Laboratory data

K2CrF6 (cubic, Fm-3m, Z = 4) | measured | unit cell volume 541.3 Å³